{"compound": "MgGa₂Se₄", "space_group": "P4̄2m", "method": "r2SCAN+rVV10", "stiffness coefficient c11 [GPa]": 68.3, "stiffness coefficient c12 [GPa]": 49.2, "stiffness coefficient c13 [GPa]": 30.2, "stiffness coefficient c33 [GPa]": 58.5, "stiffness coefficient c44 [GPa]": 25.8, "stiffness coefficient c66 [GPa]": 45.0}
{"compound": "HfCoSi", "space_group": "Pnma", "method": "DFT (PBEsol)", "formation energy [eV per atom]": -0.92}
{"compound": "ZrCuZn₂", "space_group": "F4̄3m", "method": "DFT (PBEsol)", "min. optical phonon freq. at Γ (imag. as negative) [cm⁻¹]": 145.6, "λ": 0.422, "electronic mean free path at T = 300 K [nm]": 6.339}
{"compound": "Rh₂ZrGa", "space_group": "Fm3̄m", "method": "DFT (r2SCAN)", "mean atomic volume [Å^3/atom]": 15.6}
{"compound": "K₄SiO₄", "space_group": "P2₁/c", "method": "DFT (r2SCAN)", "stiffness coefficient c44 [GPa]": 5.5, "stiffness coefficient c55 [GPa]": 19.4, "stiffness coefficient c66 [GPa]": 8.7, "stiffness coefficient c15 [GPa]": -2.1, "stiffness coefficient c25 [GPa]": -0.3, "stiffness coefficient c35 [GPa]": -1.2}
{"compound": "MgPd₅", "space_group": "P6̄2m", "method": "DFT (r2SCAN)", "mean atomic volume [Å^3/atom]": 15.1}
{"compound": "YNiBC", "space_group": "P4/nmm", "method": "DFT (PBEsol)", "formation energy [eV per atom]": -0.56}
{"compound": "K₂VAs₂", "space_group": "Ibam", "method": "hybrid DFT (HSE06)", "computed smallest direct gap [eV]": 0.87}
{"compound": "Ti₃InO", "space_group": "Cmcm", "method": "DFT (r2SCAN)", "mean atomic volume [Å^3/atom]": 14.9}
{"compound": "SrIrTeO₆", "space_group": "P312", "method": "DFT (r2SCAN)", "mean atoms-in-molecules (AIM) basin volume for Sr [Å3]": 17.8, "mean atoms-in-molecules (AIM) basin volume for Ir [Å3]": 12.6, "mean atoms-in-molecules (AIM) basin volume for Te [Å3]": 9.1, "mean atoms-in-molecules (AIM) basin volume for O [Å3]": 14.8}
{"compound": "Hf6Cu7Zn16", "space_group": "Fm-3m", "method": "DFT (r2SCAN)", "mean atomic volume [Å^3/atom]": 14.6}
{"compound": "orthorhombic tridymite (SiO2)", "space_group": "C2221", "system": "at 3 GPa", "method": "DFT (r2SCAN)", "min. optical phonon freq. at Γ (imag. as negative) [cm⁻¹]": 57.59}
{"compound": "MgZr₆Bi₂", "space_group": "P6̄2m", "method": "hybrid DFT (HSE06)", "computed band gap [eV]": 0.00}
{"compound": "ScSbSe2Te", "space_group": "Cm", "system": "sheet, 1 layer", "method": "DFT-LDA", "remark": "doubtful", "conduction band minimum below the vacuum level [eV]": 4.82}
{"compound": "In₃Al₂N₃P₂", "space_group": "Cm", "method": "B3LYP", "computed band gap [eV]": 0.91}
{"compound": "BiSb₃", "space_group": "Pmm2", "method": "r2SCAN+rVV10", "mean atoms-in-molecules (AIM) basin volume for Bi [Å3]": 31.2, "mean atoms-in-molecules (AIM) basin volume for Sb [Å3]": 32.1}
{"compound": "Te₂SO₇(010) surface", "space_group": "Pmn2₁", "system": "terminated by half a layer of O, with S, 2 O, half a layer of O and 2 Te beneath, from the bulk band edges", "method": "r2SCAN+rVV10", "VBM depth below vacuum [eV]": 8.55}
{"compound": "Ba2EuNbO6", "space_group": "C2/c", "method": "DFT (r2SCAN)", "RMS atomic displacement (Ba, a axis, 298 K) [Å]": 0.093, "Ba rms displacement from equilibrium along b, ⟨u_b²⟩^(1/2), at 298 K [Å]": 0.100, "298 K rms displacement ⟨u_c²⟩^(1/2) of barium atoms [Å]": 0.092, "RMS atomic displacement (Eu, a axis, 298 K) [Å]": 0.066, "Eu rms displacement from equilibrium along b, ⟨u_b²⟩^(1/2), at 298 K [Å]": 0.068, "298 K rms displacement ⟨u_c²⟩^(1/2) of europium atoms [Å]": 0.065}
{"compound": "Pd₆Cu₂Ga", "space_group": "Fmmm", "method": "DFT (r2SCAN)", "nearest-neighbour Pd–Cu distance [Å]": 2.55, "nearest-neighbour Pd–Ga distance [Å]": 2.56}
{"compound": "beta-Ga₂O₃", "method": "DFT (r2SCAN)", "electron Fröhlich coupling constant": 1.24, "electron-polaron binding energy E_b [meV]": 91, "polaron effective mass m*_p (electron) [m0]": 0.33, "effective LO phonon energy ħω_LO [meV]": 73}
{"compound": "Ba₃Cu₂Al₉", "space_group": "Immm", "method": "DFT (r2SCAN)", "unscreened intraband plasma energy [eV]": 2.87, "unscreened plasma energy (minimum over polarisation directions) [eV]": 2.41, "lowest plasmon energy ħω_pl [eV]": 11.59, "solar absorptance of an opaque sample [%]": 40, "visible light transmission (VLT) through a 10 nm film [%]": 17, "hyperbolic bandwidth [eV]": 0.00}
{"compound": "Y₂Pd₂Sn", "space_group": "C2/c", "method": "DFT (r2SCAN)", "product of resistivity and electron mean free path along the least favourable axis [×10⁻¹⁶ Ω m²]": 49.0}
{"compound": "LaZnPO", "space_group": "P4/nmm", "system": "(101) surface", "method": "DFT (r2SCAN)", "γ_surf [J m-2]": 0.89}
{"compound": "Cd₂In₂O₅", "space_group": "R3m", "method": "hybrid DFT (HSE06)", "computed band gap [eV]": 1.60}